compound, symmetry, theory, remark, KAg2VO4–KLi2VO4 mixing energy (I-42m endmembers as reference) [meV atom⁻¹]
tetragonal V2AgLi3K2O8, P-4, LAK, doubtful: it includes the strain energy of another functional's geometry, -1.308